Calculated properties

orthorhombic BeN2Si by DFT (PBE) → conventional cell volume 135.7 Å³, number of atoms in the cell 16
BiCa2F in No. 14 by hybrid DFT (HSE06) → cell volume 424.7 Å³, number of atoms in the cell 16
CsF6KPb2 in No. 121 by DFT (r2SCAN) → volume of the conventional unit cell 851.2 Å³, number of formula units Z 4
Ca3P4Pd4 in No. 47 by DFT (r2SCAN) → volume of the unit cell 200.8 Å³, number of formula units Z 1
AlGaGe2Nb3Ta5 in No. 1 by DFT (r2SCAN) → conventional cell volume (12 atoms) 202.8 Å³, volume per atom 16.90 Å³
B4CaV in No. 191 by optB88-vdW → volume of the unit cell 58.20 Å³, number of atoms in the cell 6, volume per atom 9.700 Å³
Al2Fe7 in No. 164 by DFT (r2SCAN) → volume of the unit cell (Z = 1) 108.3 Å³
Al6As2PSb3 in No. 157 by DFT (PBE) → unit cell volume 314.3 Å³, number of atoms in the cell 12, volume per atom 26.19 Å³
alpha-Al by LAK → unit cell volume 63.29 Å³, number of atoms in the cell 4
B2Co2Hf in No. 139 by MACE-MPA-0 (machine-learned potential) → cell volume V (10 atoms) 100.1 Å³, volume per atom 10.01 Å³
magnetite (Fe3O4) by hybrid DFT (HSE06) → unit cell volume 595.8 Å³, number of atoms in the cell 56
hcp Re in P63/mmc by EAM (force field) → volume of the unit cell 29.42 Å³, number of atoms in the cell 2